Simulation summary

Task: estimate the r2SCAN meta-GGA result for Co3Y2Si5 (021) in Ibam, No. 72 (Co3Y2Si5-terminated, with Co3Y2Si5 beneath).
Answer: moment within spheres of topmost atoms (Co) 0.36 μB

Q: What does r2SCAN meta-GGA give for Ga3Au2Pd in Pmc2_1, No. 26?
A: The bulk modulus is 118 GPa.

Q: What does r2SCAN meta-GGA give for TiVFe6 in R-3m?
A: The largest atomic moment is 2.62 μB, the magnetisation is 1.30 T and the size of the spin polarisation at Fermi level is 7 %.

Task: estimate the r2SCAN meta-GGA result for Os2Bi5O12 in C2/m, No. 12.
Answer: energy above hull 50 meV/atom, cohesive energy 4.45 eV/atom, density 9.63 g/cm³ and formation energy with spin-orbit coupling -1.081 eV/atom

Q: What does r2SCAN+U give for Cr2MgO4 in Fd-3m, No. 227 (300 K)?
A: The median free path (heat carriers) is 250 nm, the median speed (heat carriers) is 4.4 km/s and the median lifetime (heat carriers) is 42 ps.

Task: estimate the r2SCAN meta-GGA result for Al3CuPt in P2_1/m, No. 11.
Answer: formation energy -0.59 eV/atom

Task: estimate the optPBE-vdW result for a S substitutional on O (3-fold site) in a sheet of MnTeMoO6 (substituted fraction x = 1/24) (remark: not the ground state; doubtful).
Answer: electron affinity 5.04 eV

Q: What does DFT (PBEsol) give for AuCuAgI2Br2 in C2, No. 5?
A: The volume is 29.6 Å³/atom.

Q: What does r2SCAN+rVV10 give for CuCs2Cl4 in Pnma, No. 62?
A: The effective density of valence states at 300 K is 1.8e+20 per cm³, the distance to the next valence band of its spin is 0.01 eV and the distance to the valence top of the other spin is 0.04 eV.

Q: What does r2SCAN meta-GGA give for Zn2AuHf2 in P4/mbm, No. 127?
A: The resistivity times mean free path along worst axis is 35.6 ×10⁻¹⁶ Ω m².

Q: What does r2SCAN+rVV10 give for Al2GaSc3N6 in Cm, No. 8 (remark: doubtful: it includes the strain energy of another functional's geometry)?
A: The formation energy is -1.63 eV/atom.

Task: estimate the r2SCAN+U result for MnCs2F5 in P4/mmm, No. 123.
Answer: rms displacement at 298 K (Cs, c) 0.131 Å, rms displacement at 298 K (Cs, perpendicular to c) 0.174 Å, rms displacement at 298 K (Mn, c) 0.092 Å, rms displacement at 298 K (Mn, perpendicular to c) 0.116 Å, rms displacement at 298 K (F, c) 0.141 Å and rms displacement at 298 K (F, perpendicular to c) 0.150 Å

Task: estimate the r2SCAN meta-GGA result for Pd3Te2 in Cmcm, No. 63.
Answer: mean Bader basin volume (Pd) 17.6 Å³ and mean Bader basin volume (Te) 23.2 Å³

Q: What does r2SCAN meta-GGA give for Ti4Ge3Si in P21/m?
A: The elastic constant (C44) is 134 GPa, the elastic constant (C55) is 79.9 GPa, the elastic constant (C66) is 69.4 GPa, the elastic constant (C15) is 2.6 GPa, the elastic constant (C25) is 0.9 GPa and the elastic constant (C35) is 2.1 GPa.

Task: estimate the r2SCAN meta-GGA result for VPt12Sn3 in P4/mmm.
Answer: field gradient Vzz (V) -3.34 ×10²¹ V/m², field gradient's asymmetry (V) 0.00, quadrupole coupling size (V) 4.20 MHz and highest NQR line (V) 0.900 MHz

Task: estimate the r2SCAN meta-GGA result for Ga3In2NSb4 in R3m, No. 160.
Answer: formation energy 0.07 eV/atom

Task: estimate the r2SCAN meta-GGA result for Pd5LaGe2 in Immm, No. 71.
Answer: interband ε2 (3 eV) 10 and interband ε2 (5 eV) 6.3

Task: estimate the r2SCAN meta-GGA result for Zn6Sr2Ge3 in P-62m, No. 189.
Answer: formation energy -0.38 eV/atom

Task: estimate the HSE06 hybrid DFT result for the (100) surface of SrAl2Te4 in I422 (4.1 Å film).
Answer: surface ionization energy 5.91 eV

Task: estimate the GAM result for CrAgSe4 in P2/m.
Answer: density of states within about 0.4 eV of the Fermi level 0.385 states/eV per atom and largest spin moment on one atom 3.371 μB

Task: estimate the r2SCAN meta-GGA result for matlockite-type DyOCl.
Answer: volume 17.0 Å³/atom

Q: What does r2SCAN+rVV10 give for C15H13ClN2O2S in P-1, No. 2?
A: The nearest neighbours (H–N) is 1.02 Å, the nearest neighbours (C–H) is 1.08 Å, the nearest neighbours (C–O) is 1.23 Å, the nearest neighbours (C–N) is 1.34 Å, the nearest neighbours (C–C) is 1.38 Å and the nearest neighbours (C–S) is 1.68 Å.

Task: estimate the HSE06 hybrid DFT result for Fe3MgC in R-3m, No. 166.
Answer: calculated band gap 0.00 eV

Q: What does DFT (PBEsol) give for CoFeTaTi in F-43m, No. 216 ((001) biaxial strain, ε = -2%)?
A: The calculated band gap is 0.00 eV.